Computed values

kesterite Cu2ZnSnSe4, vacant copper site (Va_Cu), Wyck. 2a, frac. coords. 0 0 0, most defect-favoring growth limit by r2SCAN with HSE06 band edges -> formation energy (charge 0, Fermi level at VBM) 0.71 eV, formation energy (charge -1, Fermi level at VBM) 0.73 eV